Calculated properties

r2SCAN+U run on brannerite-type MnV2O6 (C2/m), at 600 K finished: median free path of the heat carriers = 1.4 nm, median velocity of the phonons responsible for heat conduction = 3.1 km s⁻¹, median heat-carrier lifetime = 0.52 ps
r2SCAN meta-GGA run on tetragonal sodium mercury oxide (Na2HgO2) (I4/mmm, no. 139), T = 600 K finished: median free path of the heat carriers = 11 nm, median velocity of the phonons responsible for heat conduction = 2.1 km s⁻¹, median heat-carrier lifetime = 4.8 ps
r2SCAN meta-GGA run on icosahedral boron arsenide (B6As), T = 300 K finished: median free path of the heat carriers = 550 nm, median velocity of the phonons responsible for heat conduction = 6.2 km s⁻¹, median heat-carrier lifetime = 95 ps
r2SCAN+U run on LiNbO3-type FeScO3, T = 300 K finished: median free path of the heat carriers = 45 nm, median velocity of the phonons responsible for heat conduction = 4.1 km s⁻¹, median heat-carrier lifetime = 10 ps
r2SCAN+U run on orthorhombic chromium tungsten oxide (CrWO4) (Cmmm, no. 65), T = 300 K finished: median free path of the heat carriers = 71 nm, median velocity of the phonons responsible for heat conduction = 3.7 km s⁻¹, median heat-carrier lifetime = 18 ps
r2SCAN+rVV10 run on triclinic NbS2F2 (P-1, no. 2), T = 600 K finished: median free path of the heat carriers = 34 nm, median velocity of the phonons responsible for heat conduction = 3.6 km s⁻¹, median heat-carrier lifetime = 8.7 ps
r2SCAN+U run on KZnCrF6 (P-31c), at 300 K finished: median free path of the heat carriers = 9.0 nm, median velocity of the phonons responsible for heat conduction = 2.1 km s⁻¹, median heat-carrier lifetime = 4.4 ps
r2SCAN+rVV10 run on monoclinic Pb2CdO2Cl2 (C2/m, no. 12), T = 300 K finished: median free path of the heat carriers = 20 nm, median velocity of the phonons responsible for heat conduction = 1.5 km s⁻¹, median heat-carrier lifetime = 12 ps
r2SCAN meta-GGA run on hexagonal MgAs2O6 (P6_3/mcm, no. 193), T = 600 K finished: median free path of the heat carriers = 13 nm, median velocity of the phonons responsible for heat conduction = 4.7 km s⁻¹, median heat-carrier lifetime = 2.7 ps
r2SCAN+rVV10 run on SrGeSe2 (Pmc21), at 300 K finished: median free path of the heat carriers = 12 nm, median velocity of the phonons responsible for heat conduction = 1.9 km s⁻¹, median heat-carrier lifetime = 6.4 ps
r2SCAN meta-GGA run on Mg4Se3S (Pm-3m), at 300 K finished: median free path of the heat carriers = 430 nm, median velocity of the phonons responsible for heat conduction = 3.3 km s⁻¹, median heat-carrier lifetime = 160 ps
r2SCAN meta-GGA run on monoclinic zinc tin fluoride (ZnSn2F6) (P2_1/c, no. 14), T = 300 K finished: median free path of the heat carriers = 6.5 nm, median velocity of the phonons responsible for heat conduction = 1.3 km s⁻¹, median heat-carrier lifetime = 4.9 ps